Calculated properties

1. ScB5P6 (Amm2): PBE+D3(BJ) volume of the unit cell (Z = 2) 372.7 Å³
2. Mg<sub>2</sub>In<sub>12</sub>Sn<sub>10</sub>PTe<sub>23</sub> (Imm2): r²SCAN+rVV10 unit cell volume 2867 Å³, number of atoms in the cell 96
3. ZnSiO<sub>3</sub> (Amm2): r2SCAN unit cell volume (10 atoms) 129.9 Å³
4. ZnAl2SiP4 (I-42m): r2SCAN volume of the conventional unit cell (Z = 2) 316.0 Å³
5. Ru<sub>2</sub>IrNi (Pmm2): PBEsol conventional cell volume (Z = 1) 51.57 Å³
6. PmRu<sub>2</sub>P<sub>2</sub> (I4/mmm): r2SCAN unit-cell volume 161.7 Å³, number of formula units Z 2
7. CdMgS<sub>2</sub> (R3m): MACE-MPA-0 (machine-learned potential) volume of the unit cell (hexagonal axes) 593.4 Å³, number of atoms in the cell 24
8. NaYO<sub>2</sub> (R-3m): HSE06 unit-cell volume (hexagonal axes, 12 atoms) 165.6 Å³, volume per atom 13.80 Å³